Ti2VMo2 (I4/mmm), (110) surface plane, slab: large by the study of adsorption in BEEF-vdW (on RPBE's structures) → BEEF-vdW error estimate for E_ads(H) 0.06 eV